Calculated properties

We ran r2SCAN meta-GGA on CaLu2Co9 (R-3m, No. 166) and found that its total spin moment is 13.41 μB/formula unit.
We ran PBE+U on Ni3VAsO8 (C2/m) (remark: other calculations of this phase find no net moment) and found that its total spin moment is 6.01 μB/formula unit.
When YPtIn (P-62m, No. 189) is calculated with r2SCAN meta-GGA, the total spin moment is 0.00 μB/formula unit.
When SmCsSe2 (R-3m, No. 166) is calculated with DFT (PBEsol) (remark: other calculations of this phase find no net moment), the total spin moment is 5.0 μB/formula unit.
When KEr2CuS4 (Cmcm) is calculated with r2SCAN meta-GGA (remark: 4f moments left out), the total spin moment is 0.00 μB/formula unit.
We ran HSE06 hybrid DFT on TiCo6Si6 (P6/mmm, No. 191) and found that its total spin moment is 1.16 μB/formula unit.
We ran DFT (PBE) on LaPdAuInBi (P4/nmm, No. 129) and found that its total spin moment is 0.00 μB/formula unit.
We ran HSE06 hybrid DFT on GaSiP (Cm, No. 8) and found that its total spin moment is 0.00 μB/formula unit.
When CaSc3ZrSi5 (P2_1/m, No. 11) is calculated with DFT (PBE), the total spin moment is 0.00 μB/formula unit.
When Na3Co3Al2O9 (P321, No. 150) is calculated with r2SCAN+U, the total spin moment is 0.00 μB/formula unit.
We ran r2SCAN meta-GGA on KNbMoO6 (Pmn2_1, No. 31) and found that its total spin moment is 0.00 μB/formula unit.
When Ca4Fe (Pm-3m, No. 221) is calculated with r2SCAN meta-GGA (remark: another spin order may be lower), the total spin moment is 2.47 μB/formula unit.
We ran r2SCAN meta-GGA on Be3SiB2 (Ia-3) and found that its total spin moment is 0.00 μB/formula unit.
When SrAl3B (P4/mmm, No. 123) is calculated with r2SCAN meta-GGA, the total spin moment is 0.00 μB/formula unit.
We ran OFR2 on CrTiSi3C5 (P3m1, No. 156) (remark: another spin order may be lower) and found that its total spin moment is 2.0 μB/formula unit.
We ran r2SCAN meta-GGA on Lu2IBr5 (F222, No. 22) and found that its total spin moment is 0.00 μB/formula unit.
When LiCaHg2 (Fm-3m) is calculated with r2SCAN meta-GGA, the total spin moment is 0.00 μB/formula unit.
When CdCo2Al2O7 (C2/c) is calculated with r2SCAN meta-GGA, the total spin moment is 0.00 μB/formula unit.
When NaLi3Zr2N4 (P3m1) is calculated with r2SCAN meta-GGA, the total spin moment is 0.00 μB/formula unit.
We ran r2SCAN meta-GGA on LaSc3O5 (Cmcm, No. 63) and found that its total spin moment is 0.00 μB/formula unit.
We ran PBE0 on Ca5(BO3)3F (Cm) and found that its total spin moment is 0.00 μB/formula unit.
When rutile manganese(II) fluoride is calculated with DFT (PBE), the total spin moment is 0.00 μB/formula unit.
We ran HSE06 hybrid DFT on HfVN2F2 (Pm) (remark: another spin order may be lower) and found that its total spin moment is 1.00 μB/formula unit.
We ran r2SCAN meta-GGA on Mn2BPN4 (I-4, No. 82) and found that its total spin moment is 0.00 μB/formula unit.
When Sc2Hf2Fe5Co3 (P-6m2, No. 187) is calculated with r2SCAN meta-GGA, the total spin moment is 12.95 μB/formula unit.
We ran r2SCAN meta-GGA on Ta8SbS (P4mm, No. 99) and found that its total spin moment is 0.00 μB/formula unit.
We ran optB88-vdW on CeIr2 (Fd-3m) and found that its total spin moment is 0.13 μB/formula unit.
We ran r2SCAN+rVV10 on TeSe2O6 (P-3) and found that its total spin moment is 0.00 μB/formula unit.
When 1T-VSe2 (P-3m1) is calculated with revTPSS, the total spin moment is 0.70 μB/formula unit.
When IrPt4Ni3 (I4/mmm, No. 139) is calculated with HSE06 hybrid DFT, the total spin moment is 4.14 μB/formula unit.
When silica (I-42d, No. 122) is calculated with r2SCAN+rVV10, the total spin moment is 0.00 μB/formula unit.
When TbZrNi2Sb2 (P-4m2, No. 115) is calculated with r2SCAN meta-GGA (remark: 4f moments left out), the total spin moment is 0.00 μB/formula unit.